{"compound": "RbKCdO2", "space_group": "I4mm", "method": "HSE06 hybrid DFT", "computed band-gap energy [eV]": 2.99}
{"compound": "Na8HfP4", "space_group": "Fd-3m", "method": "HSE06 hybrid DFT", "computed band-gap energy [eV]": 2.08}